Crystal & Space group & Method & Remark & Total magnetic moment per formula unit [μB] \\
\hline
BaSrSbVO6 & Pm & DFT (r2SCAN) & another spin order may be lower & 0.75 \\